First-principles data

[r2SCAN+U] La5CoRe3O16 [P-1]: enthalpy of formation = -2.87 eV per atom